compound & symmetry & theory & remark & result \\
\hline
monoclinic SrCaAg$_{2}$O$_{4}$ & C2/m, no. 12 & r2SCAN meta-GGA & - & unit cell volume (32 atoms) 464.6 Å³ \\
orthorhombic NbMo$_{2}$ & Cmcm, no. 63 & r2SCAN meta-GGA & - & unit cell volume 196.2 Å³; number of atoms in the cell 12; volume per atom 16.35 Å³ \\
tetragonal Zr$_{2}$Co$_{2}$Au & P4/mbm, no. 127 & EAM (force field) & doubtful: it relaxed to a cell whose proportions differ from the given one's by over 8% & unit cell volume 170.9 Å³; number of formula units Z 2 \\
orthorhombic La$_{2}$Ni$_{3}$Ge$_{5}$ & Ibam, no. 72 & r2SCAN meta-GGA & - & unit cell volume 706.0 Å³; number of atoms in the cell 40 \\
tetragonal InS & I4/mcm, no. 140 & DFT (PBEsol) & - & unit cell volume 386.5 Å³; number of formula units Z 8 \\
Li3PaTi2Te6 & C2/m & r2SCAN+rVV10 & - & unit cell volume 609.1 Å³; number of atoms in the cell 24 \\
tetragonal RbSCN & P4/nmm, no. 129 & r2SCAN+rVV10 & - & unit cell volume (8 atoms) 190.3 Å³; volume per atom 23.79 Å³ \\
CaB2C6 & P6/mmm & r2SCAN meta-GGA & - & unit cell volume (Z = 1) 103.2 Å³ \\
PuIn3 & Pm-3m & DFT (PBEsol) & not the ground state & unit cell volume (Z = 1) 96.11 Å³; volume per atom 24.03 Å³ \\
pyrite-type SnO$_{2}$ & - & r2SCAN+rVV10 & - & unit cell volume (12 atoms) 131.8 Å³; volume per atom 10.98 Å³ \\
tetragonal Rb$_{2}$VCl$_{5}$F & I4mm, no. 107 & r2SCAN+U+rVV10 & - & unit cell volume (18 atoms) 459.0 Å³ \\
tetragonal Y$_{2}$Fe$_{14}$B & P4$_{2}$/mnm, no. 136 & PBE0 & - & unit cell volume 956.8 Å³; number of atoms in the cell 68 \\
TmPt3 & Pm-3m & DFT (PBE) & - & unit cell volume (4 atoms) 68.40 Å³ \\
tetragonal Ca$_{5}$Mg & P4/mmm, no. 123 & r2SCAN meta-GGA & - & unit cell volume 236.1 Å³; number of atoms in the cell 6; volume per atom 39.35 Å³ \\
orthorhombic Sc$_{2}$ZrSe$_{4}$ & Cmmm, no. 65 & MS1 & - & unit cell volume (Z = 2) 320.5 Å³ \\
tetragonal KNiPb$_{4}$ & I4/mcm, no. 140 & r2SCAN meta-GGA & - & unit cell volume 744.2 Å³; number of formula units Z 4 \\
monoclinic Sc$_{2}$SnSiO$_{7}$ & Cm, no. 8 & SevenNet-l3i5 (machine-learned potential) & - & unit cell volume (22 atoms) 292.9 Å³; volume per atom 13.31 Å³ \\
Sr2ZrTiO6 & Fm-3m & DFT (PBEsol) & - & unit cell volume (40 atoms) 516.6 Å³ \\
RbLi2H3 & I4/mmm & DFT (PBEsol) & - & unit cell volume 154.1 Å³; number of formula units Z 2 \\
SbBPAs & R3m & rev-vdW-DF2 & - & unit cell volume (hexagonal axes) 224.1 Å³; number of atoms in the cell 12 \\
Sc3AlSi2 & Cmcm & r2SCAN meta-GGA & - & unit cell volume 457.2 Å³; number of formula units Z 4; volume per atom 19.05 Å³ \\
rhombohedral Ba$_{2}$BiFeO$_{6}$ & R-3m, no. 166 & r2SCAN+U & - & unit cell volume (hexagonal axes) 854.4 Å³; number of formula units Z 6 \\
orthorhombic KLa$_{2}$CuSe$_{4}$ & Cmcm, no. 63 & r2SCAN+rVV10 & - & unit cell volume (32 atoms) 907.5 Å³; volume per atom 28.36 Å³ \\
monoclinic Na$_{2}$CdGe$_{2}$Se$_{6}$ & Cc, no. 9 & DFT-LDA & - & unit cell volume (Z = 4) 1134 Å³ \\